First-principles data

compound; space group; method; result
orthorhombic MnYCsS3; Cmcm; r²SCAN; mean spins with what they induce (Mn) 4.89 μB
trigonal OsCrCsO6; P312; r²SCAN; mean spins with what they induce (Cr) 2.82 μB
monoclinic CoNaRbI4; P21/m; r2SCAN+U+rVV10; mean spins with what they induce (Co) 3 μB
V2CrMn; P4/mmm; r²SCAN; "mean spins with what they induce (V) 1.64 μB; mean spins with what they induce (Cr) 1.87 μB; mean spins with what they induce (Mn) 2.07 μB"
monoclinic ZnIr2Ni; C2/m; r²SCAN; "mean spins with what they induce (Ni) 0.72 μB; mean spins with what they induce (Ir) 0.27 μB"
orthorhombic GaScNiO4; Imma; r2SCAN+U; mean spins with what they induce (Ni) 2 μB
monoclinic CoCaRbBr5; C2/c; r2SCAN+U+rVV10; mean spins with what they induce (Co) 3 μB
rhombohedral EuBaPBr; R3m; r2SCAN+U; mean spins with what they induce (Eu) 6.97 μB